Computed values

Within DFT (r2SCAN), V5SiB2 T2 phase is found to have a total magnetic moment per atom of 0.0 μB/atom.